{"formula": "tetragonal Ba4SSe3", "sg": "P4/mmm, no. 123", "xc": "SCAN", "remark": "doubtful", "electron band mass [m_e]": 0.43}
{"formula": "CsSb4O6I", "sg": "P6/mmm", "xc": "r²SCAN+rVV10", "electron band mass [m_e]": 0.66}
{"formula": "Si3CO8", "sg": "C2", "xc": "HSE06", "electron band mass [m_e]": 0.58}
{"formula": "triclinic Sr5W2N7", "sg": "P-1, no. 2", "xc": "r²SCAN", "electron band mass [m_e]": 1.70}